Calculated properties

According to r2SCAN+U, LuCu6Ta7O22 in P-1 has a calculated lowest direct bandgap of 2.21 eV. According to HSE06 hybrid DFT, Ti3MoIr2 in Cmmm (+1% biaxial strain in the (001) plane) has a V/N of 15.0 Å^3/atom. According to r2SCAN+rVV10, amorphous SiC$_{1.111}$N$_{0.667}$ (ρ = 2.122 g/cm³) (remark: a learned potential made the glass) has an isotropic pressure of -3.6 GPa. According to r2SCAN meta-GGA, Zr$_{8}$Hf in I4/mmm has a L* value of 79, an a* coordinate in CIELAB color space of 2, a b* (CIELAB color) of 3 and a C*$_{ab}$ of 3. At the HSE06 hybrid DFT level, Sc vacancy in cubic Sc2O3 in Ia-3 (remark: the host may rearrange around v_Sc(+2); a lower state of v_Sc(+2) may be missing; shallow levels aren't counted) shows a max. stable charge state of 2 e. At the r2SCAN shifted to the HSE06 gap level, Na2AgPbF8 in Cmmm shows a n(0) of 1.54, an electronic part of the relative permittivity (ε$_{el}$) of 2.38, a n at 589 nm of 1.58, an optical anisotropy Δn in the long-wavelength limit of 0.165, a refractive-index anisotropy at 589 nm of 0.218 and a V-number of 13. According to r2SCAN meta-GGA, Co$_{2}$PtTiSi$_{4}$ in Pm has a formation enthalpy of -0.44 eV per atom. According to r2SCAN meta-GGA, MnFe5Ni6 in Cmmm has an ω$_{p}$ of 6.21 eV, an RMS Fermi velocity of 5.06 ×10⁵ m/s, a product of electrical resistivity ρ and carrier mean free path λ of 8.45 ×10⁻¹⁶ Ω m², a minimum unscreened plasma frequency of 6.15 eV, a largest intraband plasma frequency of 6.30 eV and an electrical resistivity times electron mean free path (ρ·λ) for transport along the best axis of 8.11 ×10⁻¹⁶ Ω m².